Computed values

CdAgCsTe2 in I-4m2, no. 119
functional: r2SCAN meta-GGA
remark: without LO-TO splitting
highest Γ-point phonon frequency: 138 cm⁻¹

Pt6TaSb in P4/mmm, no. 123
functional: DFT (PBEsol)
remark: without LO-TO splitting
highest Γ-point phonon frequency: 174 cm⁻¹

CoCs3Cl5 in I4/mcm, no. 140
functional: r2SCAN+U+rVV10
remark: without LO-TO splitting
highest Γ-point phonon frequency: 318 cm⁻¹

VHfSi2O7 in C2, no. 5, P = 4.5 GPa
functional: DFT (PBEsol)
remark: without LO-TO splitting
highest Γ-point phonon frequency: 1188 cm⁻¹

zirconium trisulphide (ZrS3) in P21/m, no. 11, uniaxial strain ∥ [010]: -1.5%
functional: HSE06+D3(BJ)
remark: without LO-TO splitting
highest Γ-point phonon frequency: 555 cm⁻¹
experiment: unstrained ZrS3 (P21/m): highest zone-centre phonon 529 cm⁻¹ (298 K, Ag mode, Raman)

ZnCu2O4 in I41/a, no. 88
functional: r2SCAN meta-GGA
remark: without LO-TO splitting
highest Γ-point phonon frequency: 658 cm⁻¹

ZnY in Pm-3m, on the lattice of MgY
functional: DFT (PBEsol)
remark: without LO-TO splitting
highest Γ-point phonon frequency: 97 cm⁻¹

Hf2PdSb3 in P-4m2
functional: HSE06 hybrid DFT
remark: without LO-TO splitting
highest Γ-point phonon frequency: 174 cm⁻¹

Au5Nb in Cmmm, no. 65
functional: r2SCAN meta-GGA
remark: without LO-TO splitting
highest Γ-point phonon frequency: 164 cm⁻¹

Al4N3P in Cm, no. 8
functional: PET-OMat-S (machine-learned potential)
remark: without LO-TO splitting
highest Γ-point phonon frequency: 629 cm⁻¹

Fe4Li8O11 in P1, no. 1
functional: r2SCAN+U+rVV10
remark: without LO-TO splitting
highest Γ-point phonon frequency: 678 cm⁻¹

Zn4B6O12S in I-43m, no. 217
functional: r2SCAN meta-GGA
remark: without LO-TO splitting
highest Γ-point phonon frequency: 1077 cm⁻¹

BiSr2Sb2 in Immm, no. 71, using the Ba2BiSb2 cell parameters
functional: HSE06 hybrid DFT
remark: without LO-TO splitting
highest Γ-point phonon frequency: 122 cm⁻¹

Nb2Cs3SbO6F6 in P2/c, no. 13
functional: r2SCAN meta-GGA
remark: without LO-TO splitting
highest Γ-point phonon frequency: 916 cm⁻¹

Al4SbPBi2 in I-4, no. 82
functional: DFT (PBEsol)
remark: without LO-TO splitting
highest Γ-point phonon frequency: 385 cm⁻¹

BiTeS2 in C2
functional: rVV10
remark: without LO-TO splitting
highest Γ-point phonon frequency: 280 cm⁻¹